DFT results

Calculations on ScBa2GeO6 [Fm-3m, no. 225] with r²SCAN yield a color coordinate L* of 29, an a* coordinate in CIELAB color space of -1, a b* (CIELAB color) of -11 and a C* (CIELAB color) of 11.
Calculations on Sn3Ru4Hf [I4/mmm, no. 139] with r²SCAN yield an average Bader volume per Hf atom of 12.4 Å3, an average Bader volume per Ru atom of 18.0 Å3 and an average Bader volume per Sn atom of 15.6 Å3.
With r²SCAN, we obtain for ordered Mg0.75Hg0.25Te [P-43m, no. 215] a BTE-calculated LTC along the a axis at 300 K using r2SCAN of 2.54 W/m·K, a lattice thermal conductivity along the b axis at 300 K (BTE, r2SCAN) of 2.54 W/m·K, a lattice thermal conductivity κL in the c direction at 300 K from the phonon BTE with the r2SCAN functional of 2.54 W/m·K, a Λ at κ_cum/κL = 0.5 (r2SCAN phonon BTE, 300 K) of 27.6 nm, a mean κ_lat at 300 K with no phonon–isotope scattering (r2SCAN phonon BTE) of 2.59 W/m·K and a four-phonon scattering rate of heat-carrying phonons normalized to their total rate at 300 K (Boltzmann equation, r2SCAN functional) of 24.4 %.
With r²SCAN, we obtain for Al3MnY [Pnma, no. 62] an enthalpy of formation of -0.36 eV/atom.
With r2SCAN+rVV10, we obtain for ZrSe3 [P2_1/m, no. 11] a phonon contribution to the Helmholtz free energy (T = 50 K) of 28 meV atom⁻¹, a phonon contribution to the Helmholtz free energy (T = 100 K) of 24 meV atom⁻¹, a phonon contribution to the Helmholtz free energy (T = 200 K) of 3 meV atom⁻¹, a phonon contribution to the Helmholtz free energy (T = 298 K) of -30 meV atom⁻¹, a phonon contribution to the Helmholtz free energy (T = 600 K) of -171 meV atom⁻¹ and a phonon contribution to the Helmholtz free energy (T = 1000 K) of -418 meV atom⁻¹.
Calculations on ordered Ba1.5Sr0.5PN3 [P-3m1, no. 164] with r²SCAN yield a formation energy relative to the convex hull of 65 meV atom⁻¹, an atomization energy per atom of 4.69 eV/atom and a mass density of 4.61 g/cm^3.
Calculations on KYO2 [P63/mmc] with rev-vdW-DF2 yield a calculated energy gap of 4.11 eV.
With r²SCAN, we obtain for WTiB4 [Immm, no. 71] a mean atoms-in-molecules (AIM) charge on Ti of 1.52 e, a mean atoms-in-molecules (AIM) charge on W of 1.11 e and a mean atoms-in-molecules (AIM) charge on B of -0.66 e.